## NbAgCo4 (F-43m), on the lattice of NbAgCu4
PBEsol+DMFT results
largest lasting magnetic moment of any d shell in the paramagnetic regime: 0.535 μB
max. instantaneous d moment: 1.776 μB
mass enhancement m*/m: 1.884

## Cr2Rh3Zn (P4/mmm), (110) surface, 6.3 Å film
PBEsol+DMFT results
largest lasting magnetic moment of any d shell in the paramagnetic regime: 3.842 μB
max. instantaneous d moment: 4.019 μB

## α-Al2O3, Fe-for-Al substitution, 1 of 16 replaced
PBEsol+DMFT results
largest lasting magnetic moment of any d shell in the paramagnetic regime: 4.699 μB
max. instantaneous d moment: 4.725 μB

## NiLi7 (Fm-3m)
PBEsol+DMFT results
largest lasting magnetic moment of any d shell in the paramagnetic regime: 0.188 μB
max. instantaneous d moment: 0.945 μB
mass enhancement m*/m: 1.268

## Ti3VC2P2 (P-3m1)
PBEsol+DMFT results
largest lasting magnetic moment of any d shell in the paramagnetic regime: 0.166 μB
max. instantaneous d moment: 1.786 μB
mass enhancement m*/m: 1.129

## FeCoZn, thin film exposing the (110) face, slab thickness of about 10 Å
PBEsol+DMFT results
largest lasting magnetic moment of any d shell in the paramagnetic regime: 2.325 μB
max. instantaneous d moment: 2.595 μB

## NiIn2 (I4/mcm)
PBEsol+DMFT results
largest lasting magnetic moment of any d shell in the paramagnetic regime: 0.040 μB
max. instantaneous d moment: 0.954 μB
mass enhancement m*/m: 1.165

## TiVS4 (P-3m1)
PBEsol+DMFT results
largest lasting magnetic moment of any d shell in the paramagnetic regime: 0.628 μB
max. instantaneous d moment: 1.873 μB
mass enhancement m*/m: 1.561

## Co8NiAg (P3m1)
PBEsol+DMFT results
largest lasting magnetic moment of any d shell in the paramagnetic regime: 0.893 μB
max. instantaneous d moment: 1.642 μB
mass enhancement m*/m: 2.217

## Co8MnAl3Ga4 (Pm-3m)
PBEsol+DMFT results
largest lasting magnetic moment of any d shell in the paramagnetic regime: 3.435 μB
max. instantaneous d moment: 3.613 μB

## VIr3 (Pm-3m)
PBEsol+DMFT results
largest lasting magnetic moment of any d shell in the paramagnetic regime: 0.141 μB
max. instantaneous d moment: 1.817 μB
mass enhancement m*/m: 1.092

## NiAl4Sn (P4/mmm)
PBEsol+DMFT results
largest lasting magnetic moment of any d shell in the paramagnetic regime: 0.027 μB
max. instantaneous d moment: 0.951 μB
mass enhancement m*/m: 1.029

## BaCoS2O8 (R-3)
PBEsol+DMFT results
largest lasting magnetic moment of any d shell in the paramagnetic regime: 2.881 μB
max. instantaneous d moment: 2.902 μB

## MnP-type NiSi (Pnma)
PBEsol+DMFT results
largest lasting magnetic moment of any d shell in the paramagnetic regime: 0.019 μB
max. instantaneous d moment: 0.973 μB
mass enhancement m*/m: 1.105

## TiV4W (F-43m), biaxially strained by -1% in the (001) plane
PBEsol+DMFT results
largest lasting magnetic moment of any d shell in the paramagnetic regime: 0.189 μB
max. instantaneous d moment: 1.864 μB
mass enhancement m*/m: 1.178

## VRu2MoN4 (P-3m1)
PBEsol+DMFT results
largest lasting magnetic moment of any d shell in the paramagnetic regime: 0.369 μB
max. instantaneous d moment: 1.713 μB
mass enhancement m*/m: 1.284

## Hf5TiTe6 (P-62m)
PBEsol+DMFT results
largest lasting magnetic moment of any d shell in the paramagnetic regime: 0.101 μB
max. instantaneous d moment: 1.691 μB
mass enhancement m*/m: 1.076

## BaMnSb2 (P4/nmm), on the lattice of SrMnSb2
PBEsol+DMFT results
largest lasting magnetic moment of any d shell in the paramagnetic regime: 4.652 μB
max. instantaneous d moment: 4.692 μB

## HfNbAsP (P63mc), in the HfZrAsP lattice
PBEsol+DMFT results
largest lasting magnetic moment of any d shell in the paramagnetic regime: 0.162 μB
max. instantaneous d moment: 1.761 μB
mass enhancement m*/m: 1.102

## FeAuSb4 (P21/c), (010) surface plane, 6.4 Å slab
PBEsol+DMFT results
largest lasting magnetic moment of any d shell in the paramagnetic regime: 0.586 μB
max. instantaneous d moment: 1.731 μB
mass enhancement m*/m: 1.401

## CrCoCuIn (P4/nmm), superlattice with 1/1 periodicity
PBEsol+DMFT results
largest lasting magnetic moment of any d shell in the paramagnetic regime: 3.548 μB
max. instantaneous d moment: 3.788 μB

## Co4AgAl5 (P4/mmm)
PBEsol+DMFT results
largest lasting magnetic moment of any d shell in the paramagnetic regime: 0.224 μB
max. instantaneous d moment: 1.320 μB
mass enhancement m*/m: 1.382

## MnFeCoNi (I-4m2)
PBEsol+DMFT results
largest lasting magnetic moment of any d shell in the paramagnetic regime: 1.918 μB
max. instantaneous d moment: 2.699 μB
mass enhancement m*/m: 3.066

## Ti2BiSb3 (Fmm2)
PBEsol+DMFT results
largest lasting magnetic moment of any d shell in the paramagnetic regime: 0.105 μB
max. instantaneous d moment: 1.653 μB
mass enhancement m*/m: 1.148

## MnS2, Fe-for-Mn substitution in a sheet, doped with 25% iron
PBEsol+DMFT results
largest lasting magnetic moment of any d shell in the paramagnetic regime: 3.143 μB
max. instantaneous d moment: 3.379 μB

## MgCdCoAs2O8 (P1), +1.6% biaxial strain in the (001) plane
PBEsol+DMFT results
largest lasting magnetic moment of any d shell in the paramagnetic regime: 2.893 μB
max. instantaneous d moment: 2.914 μB

## Rb3NiH6 (Fm-3m)
PBEsol+DMFT results
largest lasting magnetic moment of any d shell in the paramagnetic regime: 0.102 μB
max. instantaneous d moment: 0.949 μB
mass enhancement m*/m: 1.085